{"compound": "Rb₂GeCl₄F₂", "space_group": "C2/m, monoclinic", "method": "r2SCAN+rVV10", "mean electron mass [m_e]": 0.75}
{"compound": "Rb₂Li₂MgZnSe₄", "space_group": "C222, orthorhombic", "method": "DFT (PBEsol)", "mean electron mass [m_e]": 0.21}